We ran r²SCAN with independent particles and HSE06's gap, at 589 nm on LaTa$_{3}$O$_{6}$ [P6$_{3}$22] (gap: HSE06, wavelength: 589, thickness: 500) and found that its real part of the refractive index at 589 nm (provided the direct gap exceeds the photon energy) is 2.96 and its double refraction at 589 nm (if that is longer than the direct-gap wavelength) is 0.866.